Calculated properties

compound	space group	functional	result
In2GaSb3	I-4m2	DFT-LDA	cell volume V (Z = 2) 380.7 Å³
LaHf2TaN5	Cmcm	GGA-PBE	cell volume V 464.8 Å³; number of formula units Z 4; volume per atom 12.91 Å³
Nd2Cu2O5	Pbam	r²SCAN+U	cell volume V (Z = 2) 216.4 Å³
SrAgSb	P6_3/mmc	r²SCAN	cell volume V 171.5 Å³; number of atoms in the cell 6